Computed values

HfSi3C4 in R3m
functional: GFN1-xTB (tight binding)
volume per atom: 12.5 Å³ per atom

ZrFe3 in P-4m2
functional: DFT-r2SCAN
K0: 145 GPa

ZrTi2Bi in Cmcm
functional: DFT-r2SCAN
unscreened plasma frequency: 2.85 eV
RMS Fermi velocity: 3.58 ×10⁵ m/s
resistivity–mean free path product (ρλ): 24.2 ×10⁻¹⁶ Ω m²
smallest principal plasma frequency: 1.21 eV
largest principal value of ωp: 3.41 eV
figure of merit ρλ along the optimal transport axis: 17.5 ×10⁻¹⁶ Ω m²

La2PdI2 in R-3m
functional: r2SCAN+rVV10
DOS(EF) (with SOC): 0.19 per eV per atom

SrAu3In3 in Pmmn
functional: DFT-r2SCAN
shear modulus G: 22.5 GPa
Young modulus: 61.0 GPa
ν: 0.36
density: 10.3 g cm⁻³
B: 71.8 GPa
universal anisotropy: 0.55

MgZnTh2N4 in Pmm2
functional: DFT-HSE06
lowest zone-center optical phonon frequency (negative if imaginary): 70.03 cm^-1

Ag2AuAsTe4 in P2/m
functional: r2SCAN+rVV10
remark: metallic, and in good metals electrons carry most of the heat
Pugh's ratio B/G: 2.26
P-wave velocity VP: 3.16 km/s
shear sound velocity: 1.67 km/s
average sound velocity: 1.87 km/s
Debye temperature: 189 K
lower limit of lattice thermal conductivity: 0.42 W/mK

hexagonal Zn(0001) grown on orthorhombic BaBr2(001)
functional: r2SCAN+rVV10
remark: this method failed a lab check: work of separation
work of interfacial separation: 0.36 J/m^2

AuCr4S8 in F-43m
functional: DFT-r2SCAN
net magnetization: 0.74 μB/atom

C13H8Cl4N2 in P-1
functional: r2SCAN+rVV10 shifted to the HSE06 gap
refractive index for 589 nm light polarised at an angle of 27° to the b-axis: 1.68
index of refraction at 46° to the a-axis for a wavelength of 589 nm: 1.87
refractive index at 589 nm at 46° to the c axis: 2.15

Rb4NaHg3F12 in Im-3m
functional: DFT-r2SCAN
DOS(EF) (with SOC): 0.29 per eV per atom

body-centered tetragonal In(101) grown on cubic LaZn(111), coincidence cell 3
functional: r2SCAN+rVV10
work of interfacial separation: 1.99 J/m^2
minimum atom–atom distance between film and substrate: 2.91 Å
contact potential Vc: 1.49 eV

AgCNH2S2 in I-42d
functional: DFT-r2SCAN
C11: 59.4 GPa
C12: 27.0 GPa
C13: 27.9 GPa
C33: 35.6 GPa
C44: 17.9 GPa
C66: 23.5 GPa

CdSbS2Cl in Pnma
functional: DFT-r2SCAN
Sb–S nearest-neighbor distance: 2.47 Å
Cd–Cl nearest-neighbor distance: 2.60 Å
Cd–S nearest-neighbor distance: 2.63 Å

ZrVInC in P-3m1
functional: DFT-PBEsol
electronic DOS in a window of about ±0.2 eV centered on the Fermi energy: 0.593 states/eV per atom
Hill shear modulus: 87.52 GPa
E_VRH: 215.8 GPa
C11: 251.3 GPa
C12: 49.63 GPa
C13: 96.04 GPa

TiVO4 in Pmma
functional: r2SCAN+rVV10
volume per atom: 11.1 Å³ per atom

Rb3NaV2Cl9 in C2/m
functional: r2SCAN+U+rVV10
largest sphere-integrated spin magnetic moment: 2.10 μ_B

Mn31ReN32 in Pm-3m
functional: DFT-r2SCAN
density: 6.56 g cm⁻³
ΔE vs. competing phases: 22 meV atom⁻¹
cohesive energy (E_coh): 4.63 eV/atom
DOS(EF): 0.30 per eV per atom

MnFeO3 in Ibca
functional: r2SCAN+U
electron density-of-states effective mass: 4.5 m0
effective density of states for electrons at T = 300 K: 2.4e+20 per cm³
spacing of the two lowest conduction bands in the spin channel of the CBM: 0.04 eV
mh*: 4.5 m0
m*_DOS,h: 6.7 m0
effective density of states for holes at T = 300 K: 4.3e+20 per cm³

CaHBr in P4/nmm
functional: r2SCAN and r2SCAN+rVV10
largest ωLO among the polar modes: 1136 cm^-1

Al7As4Sb3 in R3m, on the lattice of Al7P4Sb3
functional: DFT-r2SCAN
lowest zone-center optical phonon frequency (negative if imaginary): 33.83 cm^-1

Cmc21 MoP2(010) on Fm-3m Tl2PtCl6(100)
functional: r2SCAN+rVV10
minimum atom–atom distance between film and substrate: 3.00 Å
interface dipole Δ: 0.11 eV

ferroelectric orthorhombic HfO2(210) on top of monoclinic ScAl3N4(010) [wurtzite (11-20)]
functional: r2SCAN+rVV10 with HSE06 band edges
valence band offset ΔEv (positive if lower in the substrate): -1.61 eV
conduction band offset ΔEc (positive if lower in the substrate): -0.61 eV

Sc3FeC4 in Immm
functional: DFT-r2SCAN
net magnetization: 0.06 μB/atom